First-principles data

Formula & Functional & Remark & Relaxed-ion A/C of the interface [m²/F] & Added EOT (electronic + ionic response) [Å] \\
\hline
tetragonal HfSiO4(101) on a cubic Rh(100) substrate & r2SCAN+rVV10 & an idealized interface; this method failed its lab check & 0.5 & 0.2 \\
tetragonal ZrO2(101) on a ML MoS2 substrate & r2SCAN+rVV10 & it rests on a soft mode; an idealized interface; this method failed its lab check & 10.2 & 3.5 \\